First-principles data

Q: What does DFT (r2SCAN) give for OsP3O9 (space group No. 2)?
A: The sizes of spin moments (with spin-orbit coupling, Os) is 0.51 μB.

Q: What does PBEsol+DMFT at 600 K give for SrRu4O12 (space group No. 204) (double counting: following, bands: pbesol, kelvin: 600)?
A: The magnetic ions' share of the states at the poorer edge of the gap by DMFT, taken as 0 if there is no gap or a wide band sets it is 0.00 %.